Simulation summary

Compound & Symmetry & Method & Result \\
\hline
LaPt & P6$_{3}$/mmc & WC & unit cell volume (4 atoms) 103.1 Å³ \\
CoAuTe$_{4}$ & P2/m & DFT (r2SCAN) & unit cell volume 157.7 Å³; number of atoms in the cell 6 \\
YSc$_{3}$O$_{6}$ & Ia-3 & HSEsol & unit cell volume 983.2 Å³; number of formula units Z 8 \\
Sb$_{2}$SSe$_{2}$ & R-3m & HSE06+D3 & unit cell volume (hexagonal axes) 390.9 Å³; number of formula units Z 3 \\
PtNiSe$_{4}$ & C2/m & rVV10 & unit cell volume (Z = 2) 245.1 Å³ \\
MgTi & P-6m2 & DFT (r2SCAN) & unit cell volume 116.8 Å³; number of atoms in the cell 6 \\
LiTlNpBr$_{5}$ & C2/c & r2SCAN+rVV10 & unit cell volume 1085 Å³; number of formula units Z 4 \\
Cu$_{5}$Al$_{2}$ & R-3m & DFT (PBEsol) & unit cell volume (hexagonal axes, 21 atoms) 260.4 Å³ \\
Ru$_{3}$GeSi$_{2}$ & P4/mmm & DFT (PBEsol) & unit cell volume (6 atoms) 76.28 Å³ \\
Pb$_{3}$HfSn$_{2}$O$_{9}$ & P4/mmm & DFT (PBEsol) & unit cell volume 204.7 Å³; number of formula units Z 1; volume per atom 13.65 Å³ \\
Ba$_{2}$GaNbO$_{6}$ & P-3m1 & r2SCANh & unit cell volume (30 atoms) 403.8 Å³ \\
EuIn & Pm-3m & DFT (PBE) & unit cell volume 61.68 Å³; number of formula units Z 1 \\
cubic ReO$_{3}$ & - & PET-OMAD-S (machine-learned potential) & unit cell volume (4 atoms) 52.65 Å³ \\
ScMgPtZn & F-43m & DFT (r2SCAN) & unit cell volume (Z = 4) 271.2 Å³ \\
GeSe$_{2}$ & Fdd2 & PET-OMat-S+D3(BJ) (machine-learned potential) & unit cell volume 2085 Å³; number of formula units Z 24 \\
MoGeSi & C2/m & DFT (PBEsol) & unit cell volume 168.9 Å³; number of formula units Z 4; volume per atom 14.07 Å³ \\